Simulation summary

At the r²SCAN level, intermetallic TiMnRhPt in F-43m shows a number of electrons in occupied 3d states per Ti atom of 2.8, a mean energy of the filled titanium 3d states measured from the Fermi level of -2.93 eV, a number of electrons in occupied 3d states per Mn atom of 5.5, a mean energy of the filled manganese 3d states measured from the Fermi level of -3.42 eV, a number of electrons in occupied 4d states per Rh atom of 8.4 and a mean energy of the filled rhodium 4d states measured from the Fermi level of -3.19 eV.
According to HSE, the (11-20) face of magnesium cadmium sulfide Mg4CdS5 in P3m1 (terminated by Mg4CdS5 over Mg4CdS5, from the bulk band edges) has a valence band maximum below the vacuum level of 6.60 eV.